r2SCAN+U run on MgNiGe2O6 (C2/c, No. 15) finished: lowest optical phonon frequency at Γ = 120 cm⁻¹